First-principles data

cubic Laves phase UIr2 | DFT-r2SCAN | absolute value of the spin moment μ_S at the U site (SOC included) 1.70 μB | absolute value of the spin moment μ_S at the Ir site (SOC included) 0.14 μB | net spin moment μ_S from a spin-orbit calculation 1.66 μB per formula unit
Pd2AuF8 (C2/m) | DFT-r2SCAN | absolute value of the spin moment μ_S at the Pd site (SOC included) 0.51 μB | absolute value of the spin moment μ_S at the Au site (SOC included) 0.45 μB